Crystal	Symmetry	Functional	Result
orthorhombic CaZn$_2$O$_3$	Immm	r2SCAN meta-GGA	unit cell volume (12 atoms) 138.0 Å³
MgZn2O3	P-3m1	rigid-ion Morse (force field)	unit cell volume 55.24 Å³; number of formula units Z 1